Within r²SCAN + spin-orbit coupling, La4O4BrCl3 (P4mm, no. 99) is found to have a valence spin splitting of 0.00 meV and a conduction spin splitting of 0.00 meV.
Within r²SCAN+rVV10, P4/nmm ZrSiSe(001) on P-3m1 HfS2(0001) (remark: this method failed a lab check: work of separation) is found to have a work of separation of 0.28 J/m².
Within r²SCAN+rVV10, alpha-stannous selenide (Pnma, no. 62) is found to have an electron mass within layers of 0.18 m_e, an electron density of states mass of 0.43 m_e, an effective density of conduction states at 300 K of 7e+18 per cm³, a distance to the next conduction band of 0.64 eV, a hole mass of 0.35 m_e and a hole mass within layers of 0.27 m_e. Experimentally, SnSe (Pnma) has a hole mass of 0.15 m_e (orthorhombic, density-of-states).
Within r²SCAN+U, TlV4O10 (P-1, no. 2) is found to have a bulk over shear modulus of 2.09, a longitudinal sound speed of 4.80 km/s, a transverse sound speed of 2.59 km/s, a mean sound speed of 2.90 km/s, a Debye temperature of 361 K and a minimum lattice thermal conductivity of 0.98 W/(m K).
Within r²SCAN, FeZn7 (Fm-3m, no. 225) is found to have a colour CIELAB (L*) of 82, a colour CIELAB (a*) of 4, a colour CIELAB (b*) of -4 and a colour CIELAB (C*) of 6.
CaLa3Zn2 (P4/mmm) was studied in r²SCAN, where its absorption of a small sphere in water (400 to 700 nm) equals 23 μm²/μm³ and its absorption of a small sphere in water (700 to 1350 nm) equals 4.3 μm²/μm³.
CeSe4Cl6 (P-1, no. 2) was studied in r²SCAN+rVV10, where its electrons per atom (filled shells, Ce 5d) equals 2.0, its electrons per atom (filled shells, Ce 4f) equals 1.0, its band centre from the valence band top (filled shells, Ce 4f) equals -0.85 eV, its electrons per atom (filled shells, Se 4p) equals 3.7, its electrons per atom (filled shells, Cl 3p) equals 5.4 and its band centre from the valence band top (filled shells, Cl 3p) equals -1.27 eV.
Within r²SCAN+U, CaCrO(PO4) (C2/c, no. 15) is found to have an elastic constant (C11) of 207 GPa, an elastic constant (C12) of 70.6 GPa, an elastic constant (C13) of 56.6 GPa, an elastic constant (C22) of 315 GPa, an elastic constant (C23) of 92.8 GPa and an elastic constant (C33) of 222 GPa.
Within r²SCAN, Ca2Sc2Ge2O (I4/mmm) is found to have a sunlight absorbed by an opaque piece of 59 %, a daylight through a 10 nm film of 38 %, a width of hyperbolic range of 0.00 eV and a mean interband ε2 from 800 to 2500 nm of 12.
the 2D heterostructure ZrSSe/palladium diselenide was studied in r²SCAN+rVV10, where its binding energy equals 14.4 meV/Å², its spacing equals 3.28 Å and its interface dipole equals 0.126 eV.
CsGaBP2O8(OH) (P21/c, no. 14) was studied in r²SCAN, where its electron density of states mass equals 0.54 m_e, its effective density of conduction states at 300 K equals 9.9e+18 per cm³, its distance to the next conduction band equals 1.13 eV, its hole mass equals 11 m_e, its hole density of states mass equals 12 m_e and its effective density of valence states at 300 K equals 1.1e+21 per cm³.
Within SevenNet-0 (machine-learned potential), BaTlO6I (P312, no. 149) is found to have a lowest optical phonon at the zone centre (negative if imaginary) of 64.33 cm⁻¹.
Within HSE06 + spin-orbit coupling, gallium arsenide/In0.1875Al0.3125Ga0.5As0.875P0.125 on a (001) GaAs substrate is found to have an electron barrier from the first layer into the second of 0.194 eV, a hole barrier from the first layer into the second of 0.158 eV, a calculated first layer's gap of 1.304 eV and a calculated second layer's gap of 1.656 eV.
CaScAu2Ga2 (P-3m1, no. 164) (keeping the SrScAu2Ga2 lattice) was studied in GGA-PBEsol, where its density of states within about 0.2 eV of the Fermi level equals 0.454 states/eV per atom.
Within r²SCAN, Cd3S2Te (Immm) is found to have an energy of formation of -0.56 eV/atom.
Within HSE06, sulfur replacing oxygen complexed with iron replacing gallium in β-gallium sesquioxide (remark: shallow levels aren't counted) is found to have a lowest stable charge of -1 e.
Within r²SCAN, Ca10AlTi8NbSi10O50 (P-1, no. 2) is found to have a quadrupole coupling size (Nb) of 184 MHz and a highest NQR line (Nb) of 30.6 MHz.
Within r²SCAN, BaTaSbO6 (P-31c, no. 163) (T/K = 300) is found to have a lattice thermal conductivity of 4.4 W/(m K), an isotopically pure lattice thermal conductivity of 4.4 W/(m K), a lattice thermal conductivity in 100 nm grains of 3.4 W/(m K), a lattice thermal diffusivity of 2.2 mm²/s, an isochoric heat capacity of 1.99 MJ/(m³ K) and a heat capacity weighted anharmonic linewidth percent of frequency of 1.5.
Within MACE-MPA-0 (machine-learned potential), Mn2FeNi (Pmm2, no. 25) is found to have a highest zone-centre vibration of the computed cell of 245.8 cm⁻¹ and an energy of mixing from MnFe and MnNi in the Pmmn structure of 11.93 meV/atom.
Within HISS, HfAlSe (P4/nmm, no. 129) is found to have a volume of 19.1 Å³/atom.
Within r²SCANh, KMnTe2 (I-4m2, no. 119) is found to have a density of 4.25 g/cm³.
Se3S (P3121, no. 152) (temperature: 600, bands: hse06, doping: 19) was studied in r²SCAN's bands fitted to HSE06's (with spin-orbit coupling), where its band gap of the bands used, in HSE06 with spin-orbit coupling, negative for an overlap equals 1.89 eV.
Na2AuP (Cmcm, no. 63) was studied in r²SCAN, where its elastic constant (C44) equals 31.8 GPa, its elastic constant (C55) equals 5.3 GPa and its elastic constant (C66) equals 16.2 GPa.
Ti9PbSi2C6 (P-3m1) was studied in r²SCAN, where its energy of formation equals -0.87 eV/atom.
Within r²SCAN, VNiGe (P63/mmc, no. 194) is found to have a Neel temperature of 335 K, a mean field temperature of 877 K, a magnon bandwidth of 285 meV and a fastest magnon speed of 100 km/s.
Within HSE06, Br on O's site in amorphous Si4O5N2 (mean over sites) (remark: this method failed its lab check in oxides; a learned potential made the glass; HSE06 spreads holes too much in silica; only 3 of 6 sites gave a value) is found to have an effective correlation energy U (charge 0) of -0.57 eV.
sodalite-type Li4Be3(AsO4)3Cl was studied in HSE06, where its calculated least direct gap equals 6.60 eV and its calculated band gap with spin-orbit coupling equals 6.57 eV.
Within r²SCAN, FeCu6Zn12 (R-3) is found to have a net moment of 0.00 μB/atom.
Within r²SCAN, YMg (P4/nmm, no. 129) is found to have a plasma frequency of 2.74 eV, a rms Fermi velocity of 3.05 ×10⁵ m/s, a resistivity times mean free path of 23.0 ×10⁻¹⁶ Ω m², a lowest plasma frequency of 2.33 eV, a highest plasma frequency of 2.92 eV and a resistivity times mean free path along best axis of 21.0 ×10⁻¹⁶ Ω m².
Within r²SCAN+rVV10, CaMgW4O10 (Amm2, no. 38) (keeping the CaMgV4O10 lattice) is found to have a density of states within about 0.4 eV of the Fermi level of 0.257 states/eV per atom.
Within GGA-PBEsol, Ba2H2O2ClBr (P3m1, no. 156) is found to have a lowest optical phonon at the zone centre (negative if imaginary) of 22.53 cm⁻¹, a mean electronic relative permittivity of 2.999, a long-wavelength refractive index (mean over directions) of 1.732 and a birefringence (extraordinary less ordinary index) of -0.014.
Within r²SCAN+rVV10, a film of hexagonal zirconium(10-11) on rhombohedral NaRhO2(10-14), coincidence cell 3 (remark: this method failed a lab check: work of separation) is found to have a work of separation of 4.11 J/m².